DFT results

| formula | space group | method | result |
|---|---|---|---|
| La2Al7 | No. 164 | r²SCAN | worst-axis ρ_0λ 35.9 ×10⁻¹⁶ Ω m² |
| Sc4ZnGa3 | R-3m | r²SCAN | worst-axis ρ_0λ 23.4 ×10⁻¹⁶ Ω m² |
| Sc3Au2Zn | P4/mmm | r²SCAN | worst-axis ρ_0λ 13.3 ×10⁻¹⁶ Ω m² |
| Ca2Pd3ZnAl4 | No. 115 | r²SCAN | worst-axis ρ_0λ 19.1 ×10⁻¹⁶ Ω m² |
| BaSrNiRh | No. 160 | r2SCAN+rVV10 | worst-axis ρ_0λ 90.4 ×10⁻¹⁶ Ω m²; spin polarization of the current 45 % |
| MgScHfS4 | Imma | r²SCAN | worst-axis ρ_0λ 37.5 ×10⁻¹⁶ Ω m² |
| Ni2Rh2Zn | No. 12 | r²SCAN | worst-axis ρ_0λ 16.2 ×10⁻¹⁶ Ω m²; spin polarization of the current 47 % |
| Pd5BiAs | No. 123 | r²SCAN | worst-axis ρ_0λ 15.2 ×10⁻¹⁶ Ω m² |
| La2Ag5Zn5 | No. 47 | r²SCAN | worst-axis ρ_0λ 15.9 ×10⁻¹⁶ Ω m² |
| MgNiRh4In2 | No. 123 | r²SCAN | worst-axis ρ_0λ 26.2 ×10⁻¹⁶ Ω m²; spin polarization of the current 50 % |
| LaRuPN | No. 129 | r²SCAN | worst-axis ρ_0λ 21.2 ×10⁻¹⁶ Ω m² |
| Y4CTeSe2 | No. 10 | r²SCAN | worst-axis ρ_0λ 48.5 ×10⁻¹⁶ Ω m² |